{"formula": "ThSnI6", "sg": "P-31c", "xc": "r2SCAN+rVV10 and r2SCAN", "average ħω_LO [meV]": 17}
{"formula": "InAsS4", "sg": "I-4", "xc": "r2SCAN+rVV10", "formation energy from the elements [eV per atom]": -0.31}
{"formula": "cesium potassium antimonide Cs2KSb", "sg": "P63/mmc", "xc": "r2SCAN + spin-orbit coupling", "spin splitting ΔE_VB [meV]": 0.00, "linear spin-splitting coefficient for holes [eV Å]": 0.00, "spin splitting of the conduction band [meV]": 0.00, "k-linear conduction-band spin-splitting coefficient [eV Å]": 0.00}
{"formula": "Cd2Si2AsP3", "sg": "C2", "case": "substitutional aluminum on the silicon site, in the growth that favours it most", "xc": "r2SCAN with HSE06 band edges", "defect formation enthalpy with the Fermi energy at midgap [eV]": 0.27}
{"formula": "P2S7", "sg": "P21/c", "case": "substitutional fluorine on the sulfur site, site 4e at 0.45 0.1 0.62", "xc": "HSE", "charge-state transition level (+/-) referenced to the VBM [eV]": 1.76, "charge-state transition level (+/-) under the CBM [eV]": 1.21}
{"formula": "Ni-Cu compound Ni3Cu", "sg": "Pm-3m", "xc": "r²SCAN", "absorption cross section per particle volume (C_abs/V) for a small sphere immersed in water, 400 to 700 nm [μm²/μm³]": 18, "absorption cross section per particle volume (C_abs/V) for a small sphere immersed in water, 700 to 1350 nm [μm²/μm³]": 3.5}
{"formula": "interface of In0.5Al0.3125Ga0.1875As with In0.25Ga0.75As0.25Sb0.75 grown on InP(001)", "xc": "HSE06 + spin-orbit coupling", "conduction band offset ΔE_c (positive if lower in the first layer) [eV]": 0.203, "valence band offset ΔE_v (positive if lower in the second layer) [eV]": -0.914, "theoretical E_g(first layer) [eV]": 1.11, "theoretical E_g(second layer) [eV]": 0.403}
{"formula": "amorphous silicon potassium oxide (K/(Si+K) = 0.12)", "xc": "r2SCAN+rVV10", "remark": "a learned potential made the glass; the cells have voids", "harmonic vibrational heat capacity per unit mass at 100 K [J/(g K)]": 0.286, "harmonic vibrational heat capacity per unit mass at 150 K [J/(g K)]": 0.429, "harmonic vibrational heat capacity per unit mass at 200 K [J/(g K)]": 0.548, "harmonic vibrational heat capacity per unit mass at 250 K [J/(g K)]": 0.648, "harmonic vibrational heat capacity per unit mass at 300 K [J/(g K)]": 0.732, "harmonic vibrational heat capacity per unit mass at 400 K [J/(g K)]": 0.861}
{"formula": "BaMg2V2O8", "sg": "R-3", "xc": "r2SCAN shifted to the HSE06 gap", "long-wavelength limit of the optical refractive index n_∞": 1.94, "ε_inf": 3.78, "index of refraction n for 589 nm light": 1.99, "birefringence in the long-wavelength limit": 0.050, "birefringence Δn at 589 nm": 0.054, "Abbe number": 31}
{"formula": "Nb14Pd7Mo8Se8S32", "sg": "R3m", "xc": "r²SCAN", "remark": "the magnetic order is undecided", "net spin moment [μB per atom]": 0.04}
{"formula": "lithium protactinium neptunium sulfide Li3PaNp3S8", "sg": "R-3m", "xc": "r²SCAN", "nearest-neighbour Pa–S distance [Å]": 2.73, "nearest-neighbour Li–S distance [Å]": 2.78, "nearest-neighbour Np–S distance [Å]": 2.80}
{"formula": "C11H13N2O5PZn", "sg": "P21", "xc": "r2SCAN+rVV10", "Bader volume averaged over N sites [Å^3]": 13.0, "Bader volume averaged over H sites [Å^3]": 5.8, "Bader volume averaged over Zn sites [Å^3]": 10.8, "Bader volume averaged over C sites [Å^3]": 9.9, "Bader volume averaged over P sites [Å^3]": 3.7, "Bader volume averaged over O sites [Å^3]": 16.6}
{"formula": "Hf-Cu-Zn compound Hf3Cu2Zn", "sg": "P4/mmm", "xc": "LAK", "net spin moment [μB per atom]": 0.32}
{"formula": "strontium zinc germanide SrZn2Ge2", "sg": "I4/mmm", "case": "(112) surface", "xc": "r²SCAN", "vacuum work function [eV]": 3.89}
{"formula": "Rb6K2Na3InAl4F24", "sg": "R-3m", "xc": "HSE", "theoretical band-gap energy (incl. SOC) [eV]": 4.97}
{"formula": "Sr-Ca-Mg compound Sr2Ca2Mg", "sg": "I4/mmm", "xc": "r²SCAN", "abs(C_Q) for Ca [MHz]": 0.049, "highest Ca NQR frequency [MHz]": 0.011, "principal EFG component V_zz at the Mg site [×10²¹ V/m²]": 0.09, "electric field gradient asymmetry η at the magnesium nucleus": 0.00, "abs(C_Q) for Mg [MHz]": 0.450, "highest Mg NQR frequency [MHz]": 0.135}
{"formula": "Sn3Te2Se", "sg": "R32", "xc": "HSE", "formation energy from the elements [eV per atom]": -0.15}
{"formula": "Ca2SiTeO7", "sg": "Imma", "case": "start: r²SCAN, carriers: holes", "xc": "G₀W₀@r2SCAN, with spin-orbit coupling where it matters, at 300 K", "valence-band density of states mass from G₀W₀ [m_0]": 3.69}
{"formula": "calcium copper phosphide CaCuP", "sg": "P63/mmc", "case": "n-type conduction", "xc": "r2SCAN + spin-orbit coupling", "remark": "The undoped crystal's own electrons and holes change the coefficient by 10 μV/K or more up to 10²⁰ per cm³ at 300 K, up to 10²¹ at 600 K and up to 10²¹ at 900 K, and the second set's often at heavier doping and lower temperature too. Those values, of which some even have their sign reversed, hang on the overlap, and on giving electrons and holes the same relaxation time. r2SCAN can close a real gap. HSE06 gives these bands a gap of 0.40 eV", "thermopower S with 1e+18 carriers/cm³ at 300 K [μV K⁻¹]": 11, "thermopower S with 1e+19 carriers/cm³ at 300 K [μV K⁻¹]": -3, "thermopower S with 1e+20 carriers/cm³ at 300 K [μV K⁻¹]": -103, "thermopower S with 1e+21 carriers/cm³ at 300 K [μV K⁻¹]": -81}
{"formula": "3R-InSe", "case": "at 300 K", "xc": "r2SCAN+rVV10", "phonon thermal conductivity (κ_ph) [W/(m·K)]": 8.2, "k_L (no isotope scattering) [W/(m·K)]": 8.3, "phonon thermal conductivity for a grain size of 100 nm [W/(m·K)]": 4.3, "thermal diffusivity α (lattice only) [mm²/s]": 6.1, "isochoric volumetric heat capacity [MJ/(m³ K)]": 1.35, "heat-capacity-weighted relative anharmonic linewidth (% of phonon frequency)": 0.90, "measured": "thermal conductivity 8.5 W/(m K) (γ, in the basal plane)"}
{"formula": "Ca2PtCu", "sg": "P21/m", "xc": "r²SCAN", "interband contribution to ε_2 at 0.5 eV": 28, "interband contribution to ε_2 at 0.75 eV": 21, "interband contribution to ε_2 at 1 eV": 21, "interband contribution to ε_2 at 1.25 eV": 20, "interband contribution to ε_2 at 1.5 eV": 18, "interband contribution to ε_2 at 2 eV": 14}
{"formula": "indium titanium oxide In2Ti2O7", "sg": "C2/m", "xc": "HSE", "formation energy from the elements [eV per atom]": -2.48}
{"formula": "KHBr2", "sg": "R-3m", "case": "-3.6% uniaxial strain along [1-100]", "xc": "GGA-PBEsol", "softest optical mode frequency at q = 0 (negative if unstable) [1/cm]": 52.86}
{"formula": "Cm2O2(SO4)", "sg": "C2/c", "xc": "r²SCAN", "largest sphere-integrated spin magnetisation [μB]": 6.38, "energy difference E_non-AM − E_AM between the most stable non-altermagnetic and altermagnetic orders [meV per magnetic atom]": -8.8}
{"formula": "SmYO2(O2)", "sg": "Cm", "xc": "r2SCAN shifted to the HSE06 gap", "remark": "4f levels left out", "E_onset (direct absorption, α = 1/μm) [eV]": 5.84, "theoretical absorption onset relative to the band gap [eV]": 0.30, "E_onset (direct absorption, α = 10/μm) [eV]": 5.92, "589 nm absorption coefficient due to k-conserving transitions [per μm]": 0.00, "ideal solar cell efficiency for a 0.5 μm thick absorber with direct absorption only [%]": 0.0}
{"formula": "Fm-3m Mg2Si(110) on F-43m BP(110)", "xc": "r2SCAN+rVV10", "ideal work of separation [J/m^2]": 1.66, "shortest nearest-neighbour distance across the interface [Å]": 2.16, "interface dipole potential step ΔV [eV]": -1.31}
{"formula": "V-Fe-Pt compound VFe2Pt6", "sg": "Fmmm", "xc": "r²SCAN", "vanadium site moment [μB]": -1.56, "iron site moment [μB]": 3.31}
{"formula": "ordered Ba0.5Sr0.5Zn", "sg": "P4/mmm", "xc": "r²SCAN", "unscreened Drude plasma energy [eV]": 4.35, "minimum unscreened plasma energy over polarizations [eV]": 3.82, "lowest plasmon energy ħω_pl [eV]": 8.83, "plasmonic quality factor −ε_1/ε_2 at 633 nm": 0.63, "opaque-surface solar absorptance α_sol [%]": 33, "T_vis of a 10 nm film [%]": 39}
{"formula": "amorphous Ge8Se92", "xc": "r2SCAN+rVV10", "remark": "a learned potential made the glass", "harmonic vibrational heat capacity per unit mass at 100 K [J/(g K)]": 0.227, "harmonic vibrational heat capacity per unit mass at 150 K [J/(g K)]": 0.266, "harmonic vibrational heat capacity per unit mass at 200 K [J/(g K)]": 0.286, "harmonic vibrational heat capacity per unit mass at 250 K [J/(g K)]": 0.296, "harmonic vibrational heat capacity per unit mass at 300 K [J/(g K)]": 0.303, "harmonic vibrational heat capacity per unit mass at 400 K [J/(g K)]": 0.309}
{"formula": "Y8As3PS4", "sg": "R-3m", "xc": "r²SCAN", "N_4d(E_F) of Y in states/(eV·Y atom)": 0.51, "N_4s(E_F) of As in states/(eV·As atom)": 0.003, "N_4p(E_F) of As in states/(eV·As atom)": 0.086, "N_3p(E_F) of P in states/(eV·P atom)": 0.068, "N_3p(E_F) of S in states/(eV·S atom)": 0.066}
{"formula": "sodium scandium titanium oxide NaScTiO4", "sg": "P21", "case": "no spin", "xc": "r²SCAN", "cell volume per atom [Å^3/atom]": 11.1}
{"formula": "Mg7In4", "sg": "P-6m2", "xc": "r²SCAN", "interband contribution to ε_2 at 3 eV": 9.8, "interband contribution to ε_2 at 5 eV": 1.5}